With rSCAN, we obtain for VNiSi (F-43m) (remark: another spin order may be lower) a magnetic moment per formula unit of 0.98 μB.
With DFT-r2SCAN, we obtain for GdScO3 (Pnma) a net magnetic moment of 0.00 μB/formula unit.
Calculations on Co4NiCu5 (P3m1) with vdW-DF-C09 (remark: another spin order may be lower) yield a total spin moment of 6.71 μB per formula unit.
With r²SCAN+rVV10, we obtain for CaCu3Si2Ge2O12 (C2/m) (remark: another spin order may be lower) a magnetic moment per formula unit of 3.0 μB.
Calculations on HgNp2Br6 (P-31m) with r²SCAN+rVV10 yield a magnetic moment of 0.00 μB/formula unit.
Calculations on ZrRuRhSn (F-43m) with DFT-r2SCAN yield a total magnetic moment of 1.0 μB per formula unit.
With r²SCAN+D4, we obtain for YH2Cl (R-3m) a total spin moment of 0.00 μB per formula unit.
Calculations on Zr3Te (Amm2) with DFT-r2SCAN (remark: the magnetic order is undecided) yield a total spin moment of 0.00 μB per formula unit.
With DFT-r2SCAN, we obtain for Sc6Ir2B (P2_1/c) a total spin moment of 0.00 μB per formula unit.
Calculations on TaCoRuIr (Pmmm) with DFT-r2SCAN yield a magnetic moment per formula unit of 0.00 μB.
Calculations on Na2Si (P3_121) with DFT-r2SCAN yield a total spin moment of 0.00 μB/formula unit.
Calculations on CsRb2CdF6 (P-1) with DFT-r2SCAN yield a total magnetic moment of 1.0 μB per formula unit.
Calculations on CdAl2O4 (R-3) with DFT-r2SCAN yield a net magnetic moment of 0.00 μB/formula unit.
Calculations on Cr4CN3 (Cmmm) with DFT (LDA) (remark: not the ground state) yield a magnetic moment of 5.54 μB/formula unit.
Calculations on InI (Cmcm) with r²SCAN+rVV10 yield a magnetic moment per formula unit of 0.00 μB.
Calculations on MgV2O5 (Cmcm) with r²SCAN+U+rVV10 yield a total spin moment of 0.00 μB/formula unit.
Calculations on HfPS (Immm) with DFT-HSE06 yield a total spin moment per formula unit of 0.00 μB.
With r²SCAN+rVV10, we obtain for LiEuPSe4 (Ama2) a magnetic moment per formula unit of 0.00 μB.
Calculations on In2TeS (Pmmn) with r²SCAN+rVV10 yield a total spin moment of 0.00 μB per formula unit.
Calculations on Li2ZnGeO4 (Pc) with DFT-HSE06 yield a magnetic moment of 0.00 μB per formula unit.
With DFT-r2SCAN, we obtain for Nb2CuGa3 (Cmcm) a magnetic moment of 0.00 μB/formula unit.
Calculations on Zr6PtSb2 (P-62m) with DFT-r2SCAN yield a net moment m per formula unit of 0.00 Bohr magnetons.
With DFT-r2SCAN, we obtain for KBr2F (Pmc2_1) a net magnetic moment of 0.00 μB per formula unit.
Calculations on Fe2RhSi (F-43m) with DFT-r2SCAN yield a total magnetic moment of 5.10 μB per formula unit.